Calculated properties

HSE06 predicts that Tl4IrO4 (C2/m) has a unit cell volume (Z = 2) of 415.4 Å³.

r2SCAN gives RbPtO6Cl (#149) a unit cell volume of 131.7 Å³ and a number of atoms in the cell of 9.

MACE-MPA-0 (machine-learned potential) predicts that TaCuAl2 (I-4m2) has a unit cell volume (Z = 2) of 122.4 Å³.

r2SCAN predicts that ScHf4TaSi4 (#128) has a unit cell volume (20 atoms) of 352.0 Å³.